Computed values

formula; space group; system; method; result
tetragonal lithium scandate (LiScO2); I41/amd; hole carriers; r2SCAN+SOC; "Seebeck coefficient α for a doping density of 1e+18/cm³ at 300 K 728 μV/K; Seebeck coefficient α for a doping density of 1e+19/cm³ at 300 K 530 μV/K; Seebeck coefficient α for a doping density of 1e+20/cm³ at 300 K 334 μV/K; Seebeck coefficient α for a doping density of 1e+21/cm³ at 300 K 158 μV/K"
monolayer molybdenum ditelluride/chromium(110); -; -; r2SCAN+rVV10; "work per unit area to rigidly separate the interface 1.65 J m-2; interfacial separation d_int 2.46 Å; work function Φ of the contact 4.92 eV; vacuum level with the sheet relative to that without it -0.584 eV"
rhombohedral strontium hexafluorosilicate (SrSiF6); R-3m; -; r2SCAN meta-GGA; bulk elastic modulus 71 GPa
AuCu3Li4; P4/mmm; -; SG4; mean atomic volume 13.0 A^3/atom
rhombohedral Ba4AuSb2; R-3m; -; r2SCAN+rVV10; "optical reflectivity R at 450 nm 47 %; optical reflectivity R at 550 nm 38 %; optical reflectivity R at 633 nm 33 %; optical reflectivity R at 650 nm 33 %"
triclinic C15H21NO2; P-1; -; r2SCAN+rVV10; theoretical Eg (direct) 4.73 eV
D03 Fe3Ga; Fm-3m; compare: structure; PBEsol against the same structure relaxed again; E − E_ref (PBEsol, ref: lower-energy structure in the trial report) 18 meV per atom
tetragonal CaY2Au3(101) surface; P4/mmm; t_film = 10.1 Å; r2SCAN meta-GGA; surface energy per unit area 1.18 J m-2
triclinic C13H10CdFNO5(011) surface; P-1; terminated by H over CH2, from the bulk band edges; r2SCAN+rVV10; conduction band minimum below the vacuum level 3.04 eV
orthorhombic CsRbPb2F6; Amm2; -; r2SCAN shifted to the HSE06 gap; "long-wavelength index of refraction 1.65; optical permittivity ε_opt 2.74; refractive index n (λ = 589 nm) 1.68; long-wavelength birefringence 0.017; Δn at 589 nm 0.021; Abbe number (νd) 31"
monoclinic AgSeO4; P21/c; -; r2SCAN+rVV10; mean atomic volume 12.8 A^3/atom
orthorhombic KInS3; Cmc21; -; r2SCAN meta-GGA; hole conductivity effective mass (directional harmonic mean) 0.743 m0